Simulation summary

ZnIn2SnO6 [R3] by G₀W₀@r2SCAN (with r2SCAN's spin-orbit coupling added) -> calculated smallest direct gap from G0W0 with spin-orbit coupling 3.44 eV, calculated offset of the smallest direct gap above the band gap in G0W0 with SOC 0.04 eV
wurtzite GaP [P63mc] by G₀W₀@r2SCAN (with r2SCAN's spin-orbit coupling added) -> calculated smallest direct gap from G0W0 with spin-orbit coupling 2.31 eV, calculated offset of the smallest direct gap above the band gap in G0W0 with SOC 0.00 eV
Zn2AlSbSe2 [C222] by G₀W₀@r2SCAN (with r2SCAN's spin-orbit coupling added) -> calculated smallest direct gap from G0W0 with spin-orbit coupling 1.73 eV, calculated offset of the smallest direct gap above the band gap in G0W0 with SOC 0.00 eV
CdZn2Se3 [Cc] by G₀W₀@r2SCAN (with r2SCAN's spin-orbit coupling added) -> calculated smallest direct gap from G0W0 with spin-orbit coupling 2.18 eV, calculated offset of the smallest direct gap above the band gap in G0W0 with SOC 0.00 eV
Li2SnGeS4 [Cm] by G₀W₀@r2SCAN (with r2SCAN's spin-orbit coupling added) -> calculated smallest direct gap from G0W0 with spin-orbit coupling 3.27 eV, calculated offset of the smallest direct gap above the band gap in G0W0 with SOC 0.09 eV
Ag2HgSnTeS3 [Cm] by G₀W₀@r2SCAN (with r2SCAN's spin-orbit coupling added) -> calculated smallest direct gap from G0W0 with spin-orbit coupling 0.55 eV, calculated offset of the smallest direct gap above the band gap in G0W0 with SOC 0.00 eV
Ge4Te3S [Pc] by G₀W₀@r2SCAN (with r2SCAN's spin-orbit coupling added) -> calculated smallest direct gap from G0W0 with spin-orbit coupling 0.92 eV, calculated offset of the smallest direct gap above the band gap in G0W0 with SOC 0.06 eV
Bi4O7 [P-1] by G₀W₀@r2SCAN (with r2SCAN's spin-orbit coupling added) -> calculated smallest direct gap from G0W0 with spin-orbit coupling 2.48 eV, calculated offset of the smallest direct gap above the band gap in G0W0 with SOC 0.15 eV
NaLaSe2 [R-3m] by G₀W₀@r2SCAN (with r2SCAN's spin-orbit coupling added) -> calculated smallest direct gap from G0W0 with spin-orbit coupling 3.90 eV, calculated offset of the smallest direct gap above the band gap in G0W0 with SOC 0.63 eV
InAsSe [Pnma] by G₀W₀@r2SCAN (with r2SCAN's spin-orbit coupling added) -> calculated smallest direct gap from G0W0 with spin-orbit coupling 1.45 eV, calculated offset of the smallest direct gap above the band gap in G0W0 with SOC 0.02 eV